Calculated properties

Crystal, Symmetry, Theory, Result
Zn4AgCu3, No. 123, DFT (r2SCAN), cell volume V (8 atoms) 105.9 Å³; volume per atom 13.24 Å³
skutterudite cobalt triphosphide, -, DFT (r2SCAN), unit cell volume 454.7 Å³; number of formula units Z 8; volume per atom 14.21 Å³
TiPbBa2O6, No. 225, DFT (PBEsol), unit cell volume (Z = 4) 562.9 Å³; volume per atom 14.07 Å³
Ni2PtCoSi5, No. 156, r2SCAN+rVV10, conventional cell volume (Z = 1) 118.9 Å³
N2SeS2O2, No. 15, rVV10, unit cell volume (28 atoms) 492.3 Å³
Au2LaSi2, No. 139, DFT (r2SCAN), unit cell volume 195.8 Å³; number of atoms in the cell 10
cubic antiperovskite Ca3GeO, No. 221, MACE-MPA-0 (machine-learned potential), unit cell volume 109.3 Å³; number of formula units Z 1; volume per atom 21.86 Å³
CrNbO4, I41md, DFT (PBE), conventional cell volume 265.0 Å³; number of formula units Z 4